Simulation summary

Crystal  Space group  Functional  Hole mass (harmonic mean over directions) [m_e]
BaInSiH  P3m1  mTASK  0.138